{"formula": "L12 FePd3", "sg": "Pm-3m", "xc": "r2SCANh", "unit cell volume (4 atoms) [Å³]": 57.44}
{"formula": "LiYAl4", "sg": "P-3m1", "xc": "r2SCAN", "unit cell volume [Å³]": 230.9, "number of formula units Z": 2}
{"formula": "GeTi3O8", "sg": "P2/m", "xc": "PET-OMat-S (machine-learned potential)", "unit cell volume [Å³]": 125.7, "number of atoms in the cell": 12, "volume per atom [Å³]": 10.48}
{"formula": "Hf2NbTl", "sg": "No. 63", "xc": "PET-OMat-S (machine-learned potential)", "unit cell volume (Z = 4) [Å³]": 337.4, "volume per atom [Å³]": 21.08}
{"formula": "Al4NiPb", "sg": "No. 123", "xc": "TM", "unit cell volume (Z = 1) [Å³]": 113.6}
{"formula": "Mg3Rh4V", "sg": "No. 123", "xc": "PET-OMat-S (machine-learned potential)", "unit cell volume [Å³]": 118.8, "number of atoms in the cell": 8}
{"formula": "hexagonal Na3Sb", "xc": "LAK", "unit cell volume [Å³]": 234.0, "number of atoms in the cell": 8}
{"formula": "Mg2Y", "sg": "Fd-3m", "xc": "r2SCAN", "unit cell volume (24 atoms) [Å³]": 623.0, "volume per atom [Å³]": 25.96}
{"formula": "Fr5CuO2Se", "sg": "P4/mmm", "xc": "r2SCAN+D3(BJ)-ATM", "unit cell volume [Å³]": 342.8, "number of formula units Z": 1}
{"formula": "GaO3Sc", "sg": "No. 148", "xc": "PBEsol", "unit cell volume (hexagonal axes) [Å³]": 640.7, "number of formula units Z": 12}
{"formula": "CuFeOS", "sg": "No. 6", "xc": "PET-OMat-S (machine-learned potential)", "remark": "doubtful: it relaxed to a cell whose proportions differ from the given one's by over 8%", "unit cell volume [Å³]": 58.32, "number of atoms in the cell": 4}
{"formula": "Li3Pb", "sg": "No. 225", "xc": "PBEsol", "unit cell volume (16 atoms) [Å³]": 291.8}
{"formula": "GeMg2Sb4Si", "sg": "No. 82", "xc": "r2SCAN", "unit cell volume [Å³]": 493.1, "number of formula units Z": 2}
{"formula": "C5MoSi3Ti", "sg": "No. 156", "xc": "LDA", "unit cell volume (Z = 1) [Å³]": 111.4, "volume per atom [Å³]": 11.14}
{"formula": "Ga3O6Sc", "sg": "No. 8", "xc": "PBE", "unit cell volume (Z = 2) [Å³]": 232.1}
{"formula": "Al4P3As", "sg": "R3m", "xc": "PBEsol", "unit cell volume (hexagonal axes) [Å³]": 505.4, "number of formula units Z": 3}
{"formula": "ZnGaPS", "sg": "R3m", "xc": "r2SCAN", "unit cell volume (hexagonal axes, 12 atoms) [Å³]": 239.8, "volume per atom [Å³]": 19.98}
{"formula": "Cs2F6NaPu", "sg": "No. 225", "xc": "r2SCAN", "unit cell volume [Å³]": 774.4, "number of atoms in the cell": 40, "volume per atom [Å³]": 19.36}
{"formula": "Ir4NiRu5", "sg": "No. 123", "xc": "r2SCAN", "unit cell volume [Å³]": 135.7, "number of atoms in the cell": 10, "volume per atom [Å³]": 13.57}
{"formula": "Se35SiZn36", "sg": "No. 157", "xc": "r2SCAN", "unit cell volume [Å³]": 1638, "number of formula units Z": 1}
{"formula": "C4Mo3Nb5", "sg": "No. 8", "xc": "r2SCAN+D3(BJ)-ATM", "unit cell volume (24 atoms) [Å³]": 320.6, "volume per atom [Å³]": 13.36}
{"formula": "Mo2S6W", "sg": "No. 156", "xc": "GFN1-xTB (tight binding)", "remark": "doubtful: it relaxed to a cell whose proportions differ from the given one's by over 8%", "unit cell volume [Å³]": 155.8, "number of atoms in the cell": 9, "volume per atom [Å³]": 17.31}
{"formula": "BFe6Si2", "sg": "No. 189", "xc": "r2SCAN", "unit cell volume [Å³]": 96.21, "number of formula units Z": 1}
{"formula": "CoCrMn2", "sg": "No. 123", "xc": "PBEsol", "remark": "doubtful", "unit cell volume (Z = 1) [Å³]": 44.92, "volume per atom [Å³]": 11.23}
{"formula": "BrI2InPb", "sg": "No. 8", "xc": "PBEsol", "unit cell volume [Å³]": 781.5, "number of formula units Z": 4}
{"formula": "InSn", "sg": "P63/mmc", "xc": "PBEsol", "unit cell volume [Å³]": 113.0, "number of formula units Z": 2}
{"formula": "CaIn2Pt3", "sg": "No. 191", "xc": "r2SCAN", "unit cell volume (6 atoms) [Å³]": 122.0}
{"formula": "Ba2AuGa5", "sg": "Cmcm", "xc": "r2SCAN", "unit cell volume [Å³]": 812.5, "number of formula units Z": 4}
{"formula": "BaSrZn4", "sg": "P6/mmm", "xc": "r2SCAN", "unit cell volume [Å³]": 159.1, "number of formula units Z": 1, "volume per atom [Å³]": 26.52}
{"formula": "Br6CePt", "sg": "No. 12", "xc": "r2SCAN+rVV10", "unit cell volume [Å³]": 515.0, "number of formula units Z": 2}
{"formula": "KP2Rh2", "sg": "No. 139", "xc": "WC", "unit cell volume (10 atoms) [Å³]": 194.4}
{"formula": "rock-salt AgI", "xc": "MS2", "unit cell volume (8 atoms) [Å³]": 222.0}